Computed values

According to DFT (r2SCAN), TlSc2F7 (Cmmm) has an electron band mass of 2.70 m_e. According to r2SCAN+rVV10, Cs2AuBr4 (P4/mmm) has an electron band mass of 5.10 m_e. At the r2SCAN+rVV10 level, BaGa2GeS6 (C2/c) shows an electron band mass of 0.94 m_e. According to DFT (r2SCAN), Li2MgNpSe4 (P2/m) has an electron band mass of 10.00 m_e. At the r2SCAN+U level, Mg2TaMoO6 (R3) shows an electron band mass of 4.60 m_e. At the DFT (r2SCAN) level, KSr2NpO5 (Immm) shows an electron band mass of 33.00 m_e. According to DFT (r2SCAN), RbKSe (Pnma) has an electron band mass of 0.29 m_e. According to mBEEF, MgAl2HfO6 (R3) has an electron band mass of 1.08 m_e. At the DFT (PBEsol) level, LaLuSe3 (Pnma) shows an electron band mass of 0.94 m_e. According to DFT (r2SCAN), ZrGeO4 (Cmmm) has an electron band mass of 0.40 m_e. At the r2SCAN+rVV10 level, melilite-type Ba2MgSi2O7 shows an electron band mass of 0.49 m_e. According to r2SCAN+rVV10, ZrSe2Br2 (P-1) has an electron band mass of 3.00 m_e. At the SCAN+rVV10 level, SrCaNCl (R-3m) shows an electron band mass of 0.55 m_e. At the DFT (PBEsol) level, BAl3P4 (Amm2) shows an electron band mass of 0.50 m_e. At the DFT (r2SCAN) level, KPuO3Cl (P21/m) shows an electron band mass of 30.00 m_e. According to DFT (r2SCAN), Zn4InGaO7 (P63/mmc) has an electron band mass of 0.23 m_e. According to DFT-LDA, K4H2SeSI2 (Pm) has an electron band mass of 0.33 m_e. At the DFT (r2SCAN) level, LiGdOS (P4/nmm) shows an electron band mass of 0.54 m_e. According to DFT (r2SCAN), LiY3Si2O8F2 (C2/c) has an electron band mass of 1.10 m_e. At the DFT (r2SCAN) level, Sr3MgGe2O8 (P-3m1) shows an electron band mass of 0.41 m_e. According to DFT-LDA, CsKIn2F6 (R3) (remark: doubtful) has an electron band mass of 0.67 m_e. At the r2SCAN+U level, Ce2Ti2SiO9 (C2/m) shows an electron band mass of 2.50 m_e. At the r2SCAN+rVV10 level, (C10H10N2I)(PF6) (C2/m) shows an electron band mass of 3.50 m_e. At the DFT (r2SCAN) level, Ca4MgZnO6 (C2/m) shows an electron band mass of 0.43 m_e. According to DFT (r2SCAN), KLiZn2O3 (P42/mnm) has an electron band mass of 0.37 m_e. At the DFT (r2SCAN) level, SrTaO2N (Ama2) shows an electron band mass of 0.52 m_e. At the OFR2 level, Pb3SSe2 (P21/m) (remark: doubtful) shows an electron band mass of 0.15 m_e. At the r2SCAN+rVV10 level, Cs2CdBr4 (Pnma) shows an electron band mass of 0.44 m_e. At the DFT (PBEsol) level, AgAlSiS4 (I-4) shows an electron band mass of 0.35 m_e. At the rSCAN level, MgHgZn3Se5 (Imm2) shows an electron band mass of 0.12 m_e. According to r2SCAN+U, Rb3Mn2Cl2F5 (I4/mmm) has an electron band mass of 0.48 m_e. According to hybrid DFT (HSE06), HfSn3S7Se (R3m) (-2.4% biaxial strain in the (0001) plane) has an electron band mass of 0.38 m_e.